DFT results

r²SCAN+rVV10 gives amorphous Zr73Hf19Si8 oxide (remark: a learned potential made the glass) a vibrational entropy at 300 K of 2.25 k_B per atom and a zero-point energy of 70.9 meV/atom.

r²SCAN gives Ni₇₃Si₂₇ metallic glass (remark: a learned potential made the glass; some cells are partly ordered) a vibrational entropy at 300 K of 3.27 k_B per atom and a zero-point energy of 42.5 meV/atom.

r²SCAN+rVV10 gives a-Al₀.₅₅La₀.₂₃Mg₀.₂₂O₁.₂₅N₀.₀₉ (remark: a learned potential made the glass) a vibrational entropy at 300 K of 2.06 k_B per atom and a zero-point energy of 77.9 meV/atom.

r²SCAN+rVV10 predicts that a-Al₂O₃-Y₂O₃-ZrO₂-La₂O₃ (molar ratio 54.9:13.3:23:8.8) (remark: a learned potential made the glass) has a vibrational entropy at 300 K of 2.02 k_B per atom and a zero-point energy of 79.1 meV/atom.

r²SCAN predicts that Fe₅₀Co₃₆B₁₄ metallic glass (remark: a learned potential made the glass) has a vibrational entropy at 300 K of 3.18 k_B per atom and a zero-point energy of 45.0 meV/atom.

r²SCAN+rVV10 gives a-Ta₂O₅-La₂O₃ (molar ratio 57:43) (remark: a learned potential made the glass) a vibrational entropy at 300 K of 2.72 k_B per atom and a zero-point energy of 64.3 meV/atom.

r²SCAN+rVV10 predicts that a-Se₅₂Te₃₀In₁₁Sn₇ (remark: a learned potential made the glass) has a vibrational entropy at 300 K of 5.52 k_B per atom and a zero-point energy of 21.1 meV/atom.

r²SCAN+rVV10 gives a-ZrO₂-Al₂O₃-HfO₂ (molar ratio 68.3:19.8:12) (remark: a learned potential made the glass) a vibrational entropy at 300 K of 2.07 k_B per atom and a zero-point energy of 75.0 meV/atom.

r²SCAN+rVV10 predicts that a-As₁₀S₃₀Se₆₀ (remark: a learned potential made the glass) has a vibrational entropy at 300 K of 4.90 k_B per atom and a zero-point energy of 30.1 meV/atom.

r²SCAN+rVV10 gives a-ZnO-In₂O₃-MgO (molar ratio 61.1:19.8:19.2) (remark: a learned potential made the glass) a vibrational entropy at 300 K of 2.68 k_B per atom and a zero-point energy of 59.9 meV/atom.

r²SCAN+rVV10 gives a-Al₂O₃-ZrO₂ (27.6 mol% ZrO₂, balance Al₂O₃) (remark: a learned potential made the glass) a vibrational entropy at 300 K of 1.67 k_B per atom and a zero-point energy of 87.2 meV/atom.

r²SCAN+rVV10 predicts that a-Ga₂O₃-Bi₂O₃-TeO₂ (molar ratio 30.2:28.6:41.3) (remark: a learned potential made the glass) has a vibrational entropy at 300 K of 2.96 k_B per atom and a zero-point energy of 60.3 meV/atom.

r²SCAN+rVV10 gives amorphous Si70B23Ca7 oxynitride with 19% N (remark: a learned potential made the glass; the cells have voids) a vibrational entropy at 300 K of 1.60 k_B per atom and a zero-point energy of 109 meV/atom.

r²SCAN gives amorphous Ti55N25Si20 (remark: a learned potential made the glass) a vibrational entropy at 300 K of 2.47 k_B per atom and a zero-point energy of 59.0 meV/atom.

r²SCAN+rVV10 gives amorphous WO₃/In₂O₃-doped ZnO (15.5 mol% WO₃ and 3.6 mol% In₂O₃) (remark: a learned potential made the glass) a vibrational entropy at 300 K of 2.79 k_B per atom and a zero-point energy of 61.8 meV/atom.

r²SCAN+rVV10 gives amorphous Hf39Al21La20Ti20 oxide (remark: a learned potential made the glass) a vibrational entropy at 300 K of 2.32 k_B per atom and a zero-point energy of 70.6 meV/atom.

r²SCAN+rVV10 gives a-HfO₂-TiO₂-SiO₂-Al₂O₃ (molar ratio 45.4:25.9:20.5:8.1) (remark: a learned potential made the glass) a vibrational entropy at 300 K of 2.09 k_B per atom and a zero-point energy of 79.9 meV/atom.

r²SCAN predicts that Co₇₄Zr₁₄Fe₁₂ metallic glass (remark: a learned potential made the glass; some cells are partly ordered) has a vibrational entropy at 300 K of 3.72 k_B per atom and a zero-point energy of 34.6 meV/atom.

r²SCAN+rVV10 predicts that a-In₂O₃-GeO₂ (31.9 mol% GeO₂, balance In₂O₃) (remark: a learned potential made the glass) has a vibrational entropy at 300 K of 2.60 k_B per atom and a zero-point energy of 64.0 meV/atom.

r²SCAN+rVV10 gives amorphous Ta55La18Nb16Hf11 oxide (remark: a learned potential made the glass) a vibrational entropy at 300 K of 2.53 k_B per atom and a zero-point energy of 68.8 meV/atom.

r²SCAN+rVV10 gives amorphous Ge44S23Te22Se11 (remark: a learned potential made the glass) a vibrational entropy at 300 K of 4.74 k_B per atom and a zero-point energy of 28.8 meV/atom.

r²SCAN+rVV10 gives amorphous SiO₂/Al₂O₃-doped HfO₂ (10.3 mol% SiO₂ and 2.6 mol% Al₂O₃) (remark: a learned potential made the glass) a vibrational entropy at 300 K of 2.32 k_B per atom and a zero-point energy of 72.3 meV/atom.

r²SCAN+rVV10 predicts that a-S₆₂As₃₈ (remark: a learned potential made the glass) has a vibrational entropy at 300 K of 4.10 k_B per atom and a zero-point energy of 37.6 meV/atom.

r²SCAN+rVV10 predicts that a-SiO₂-Al₂O₃-Y₂O₃ (molar ratio 52.9:25.7:21.3) (remark: a learned potential made the glass) has a vibrational entropy at 300 K of 1.90 k_B per atom and a zero-point energy of 88.0 meV/atom.